rev-vdW-DF2 gives PtGa2Cl6 (Fm-3m) a unit cell volume (Z = 4) of 875.9 Å³ and a volume per atom of 24.33 Å³.
MACE-MPA-0+D3(BJ) (machine-learned potential) gives magnesium lanthanum scandium oxide (MgLaScO₄) (I4mm, #107) a conventional cell volume (Z = 2) of 171.8 Å³ and a volume per atom of 12.27 Å³.
DFT-r2SCAN predicts that barium copper selenide (BaCu₄Se₃) (Cmcm, #63) has a unit cell volume of 640.3 Å³ and a number of formula units Z of 4.
DFT-r2SCAN gives TaH2 (Fm-3m) a cell volume of 92.09 Å³ and a number of atoms in the cell of 12.
DFT-r2SCAN gives GaAl₃BSb₅ (R3m, #160) a conventional cell volume (hexagonal axes, 30 atoms) of 817.1 Å³.
vdW-DF2 gives Cu2InBS4 (I-4) a unit cell volume (Z = 2) of 310.1 Å³.
HSE06+D3 predicts that LuOI (P4/nmm) has a volume of the conventional unit cell (6 atoms) of 130.1 Å³.
PET-OMat-S (machine-learned potential) gives MoSiC₂ (P3m1, #156) a unit cell volume (8 atoms) of 92.62 Å³ and a volume per atom of 11.58 Å³.
r²SCAN+rVV10 predicts that calcium arsenide (Ca₅As₃) (P6₃/mcm, #193) has a unit cell volume of 415.2 Å³ and a number of atoms in the cell of 16.
DFT-PBEsol predicts that hafnium titanium zirconium oxide (HfTi₂ZrO₈) (I4̄, #82) has a cell volume of 252.7 Å³ and a number of formula units Z of 2.
MACE-MPA-0 (machine-learned potential) predicts that gallium indium nitride (GaInN₂) (P3m1, #156) has a cell volume of 55.32 Å³ and a number of atoms in the cell of 4.
r²SCAN+SOC predicts that the Sr-Pd-In compound SrPd₂In (R3̄m, #166) has a cell volume (hexagonal axes, Z = 3) of 287.8 Å³.